3R-CuRhO₂, Rh_Cu
functional: r2SCAN with HSE06 band edges
remark: further charges may be stable
zero-phonon line energy E_ZPL for capture of an electron by the defect with charge +1: 1.50 eV
E_rel (e⁻ capture at q = +1): 0.05 eV
emission peak energy for radiative electron capture in charge state +1: 1.45 eV
emission linewidth at room temperature for electron capture by the +1 charge state: 0.12 eV